Simulation summary

crystal; symmetry; method; result; experiment
O7SbSc3; C222_1; r2SCAN; "energy above the ground-state hull 58 meV per atom; cohesion energy 6.23 eV per atom; ρ_calc 4.84 g/cm3; formation energy with SOC -3.093 eV per atom"; -
La2NiRhO6; P21/c; r2SCAN+U; "energy above the ground-state hull 0.0 meV per atom; ρ_calc 7.24 g/cm3"; -
As2O8ScY; I-4m2; r2SCAN; "energy above the ground-state hull 19 meV per atom; cohesion energy 5.58 eV per atom; ρ_calc 4.62 g/cm3"; -
shannonite (dilead oxycarbonate); -; r2SCAN; "energy above the ground-state hull 0.0 meV per atom; cohesion energy 4.96 eV per atom; ρ_calc 7.23 g/cm3; formation energy with SOC -1.361 eV per atom"; formation enthalpy -920.5 kJ/mol (298 K)